First-principles data

[r2SCAN+rVV10] amorphous Zr93La7 oxide (remark: a learned potential made the glass): harmonic specific heat at 100 K = 0.173 kJ/(kg K), harmonic specific heat at 150 K = 0.274 kJ/(kg K), harmonic specific heat at 200 K = 0.352 kJ/(kg K), harmonic specific heat at 250 K = 0.409 kJ/(kg K), harmonic specific heat at 300 K = 0.449 kJ/(kg K), harmonic specific heat at 400 K = 0.499 kJ/(kg K)